Calculations on conduction electrons in LaMgB3O7 (Cmme, #67) with r2SCAN+SOC yield a Seebeck coefficient at 600 K (doping 1e+18 per cm³) of -767 μV/K, a Seebeck coefficient at 600 K (doping 1e+19 per cm³) of -569 μV/K, a Seebeck coefficient at 600 K (doping 1e+20 per cm³) of -370 μV/K and a Seebeck coefficient at 600 K (doping 1e+21 per cm³) of -169 μV/K.
With r2SCAN, we obtain for cesium gallium chloride (Cs8Ga11Cl) (R-3c, #167) a field gradient Vzz (Cl) of 0.68 ×10²¹ V/m², a field gradient's asymmetry (Cl) of 0.00, a quadrupole coupling size (Cl) of 1.34 MHz and a highest NQR line (Cl) of 0.670 MHz.
Calculations on strontium aluminum fluoride (SrAlF6) (R-3m, #166) with HSE06 yield a calculated band gap of 0.00 eV.
Calculations on a TiO2(110) (P4_2/mnm)/YBO3(100) (Cmcm) junction with r2SCAN+rVV10 with HSE06 band edges yield a valence offset (film less substrate) of 0.25 eV and a conduction offset (film less substrate) of -3.49 eV.
Calculations on C10H6OS2 (P2_12_12_1, #19) with r2SCAN+rVV10 shifted to the HSE06 gap yield an onset of direct absorption at 1 per μm of 3.23 eV, a calculated onset above band gap of 0.00 eV, an onset of direct absorption at 10 per μm of 3.23 eV, a direct absorption at 589 nm of 0.00 per μm and an efficiency of an ideal solar cell 0.5 μm thick by direct absorption of 2.5 %.
Calculations on lanthanum silver tin oxide (La4AgSnO) (Cmcm, #63) with r2SCAN yield a resistivity times mean free path along worst axis of 55.0 ×10⁻¹⁶ Ω m².
Calculations on lead tin telluride (Pb3SnTe4) (P4/mmm, #123) with G0W0 from r2SCAN yield a calculated band gap by G0W0 of 0.71 eV.
With r2SCAN+U, we obtain for CuV2(PO4)3 (C2, #5) a volume of 12.3 Å³/atom.
Calculations on Fm-3m ZrN(100) on P63/mmc Ta3AlC2(0001) with r2SCAN+rVV10 yield a work of separation of 2.88 J/m², a shortest distance across of 2.76 Å and a contact potential of -2.95 eV.
Calculations on interstitial Ag in silver molybdenum oxide (Ag6Mo10O33) (P-1, #2) with r2SCAN with HSE06 band edges (remark: further charges may be stable) yield a transition level above valence band (+1/0) of 2.42 eV and a transition level below conduction band (+1/0) of 0.70 eV.
With r2SCAN, we obtain for HfZnGa (P63/mmc) a field gradient Vzz (Hf) of -26.4 ×10²¹ V/m², a field gradient's asymmetry (Hf) of 0.00, a quadrupole coupling size (Hf) of 2154 MHz, a highest NQR line (Hf) of 462 MHz, a field gradient Vzz (Zn) of 2.85 ×10²¹ V/m² and a field gradient's asymmetry (Zn) of 0.00.
Calculations on manganese platinum oxide (MnPtO4) (P2_1/c, #14) with HSE06 yield a sizes of the largest moments within atomic spheres (Mn) of 2.59 μB.
Calculations on Li5CuO2S (P4/mmm, #123) with r2SCAN yield a formation energy of -1.57 eV/atom.
Calculations on magnesium copper indium telluride (MgCuInTe3) (Cm, #8) with PET-OMat-S+D3(BJ) (machine-learned potential) yield a bulk modulus of 45 GPa.
Calculations on O-site N in cotunnite hafnia (crystallographic site 4c, frac. coords. [0.48, 0.25, 0.84]) with r2SCAN with HSE06 band edges (remark: further charges may be stable) yield a unpaired electrons (charge +3) of 0.00, a unpaired electrons (charge +2) of 1, a unpaired electrons (charge +1) of 0.00, a unpaired electrons (charge 0) of 1 and a unpaired electrons (charge -1) of 0.00.
With r2SCAN, we obtain for SrZrGeO5 (C2/c, #15) (temperature: 300 K) a lattice thermal conductivity within one 100 nm grain (a) of 2.0 W/(m K), a lattice thermal conductivity within one 100 nm grain (b) of 1.7 W/(m K) and a lattice thermal conductivity within one 100 nm grain (c) of 2.0 W/(m K).
Calculations on Mg6CrVO8 (P4/mmm) with r2SCAN+U yield a mean Bader charge (Mg) of 1.75 e, a mean Bader charge (Cr) of 1.40 e, a mean Bader charge (V) of 1.47 e and a mean Bader charge (O) of -1.67 e.
Calculations on hole transport in Ba2LaSbO6 (C2/m, #12) with r2SCAN+SOC (remark: The holes are so heavy that they may hop rather than move in bands, which the calculation assumes) yield a Seebeck coefficient at 600 K (doping 1e+18 per cm³) of 846 μV/K, a Seebeck coefficient at 600 K (doping 1e+19 per cm³) of 648 μV/K, a Seebeck coefficient at 600 K (doping 1e+20 per cm³) of 449 μV/K and a Seebeck coefficient at 600 K (doping 1e+21 per cm³) of 250 μV/K.
With HSE06, we obtain for N-site O in C11H10Cu2I2N2S (P-1, #2) (lattice site 2i, frac. coords [0.13, 0.42, 0.38]) a transition level above valence band (+1/0) of 0.91 eV and a transition level below conduction band (+1/0) of 1.86 eV.
With HISS, we obtain for ZrPtAg intermetallic (I4mm, #107) an elastic constant C13 of 101.3 GPa, an elastic constant C33 of 243.3 GPa, an elastic constant C44 of 70.51 GPa and a Poisson's ratio (Hill average) of 0.316.
With r2SCAN, we obtain for magnesium protactinium nitride (Mg2PaN3) (Immm, #71) a field gradient Vzz (Mg) of -1.00 ×10²¹ V/m², a field gradient's asymmetry (Mg) of 0.04, a quadrupole coupling size (Mg) of 4.79 MHz, a highest NQR line (Mg) of 1.44 MHz, a field gradient Vzz (Pa) of 22.3 ×10²¹ V/m² and a field gradient's asymmetry (Pa) of 0.84.
Calculations on the (10-11) surface of Ta8Ru (R-3) with r2SCAN+rVV10 yield a surface energy of 3.22 J/m2.
Calculations on the (001) surface of Sr2Ir4InSb3 (P-4m2) (ending in Sb over 2 Ir) with r2SCAN yield a work function of 4.20 eV.
Calculations on fresnoite-type K2V3O8 with HSE06 (remark: the magnetic order is undecided) yield a net magnetic moment of 0.08 μB/atom.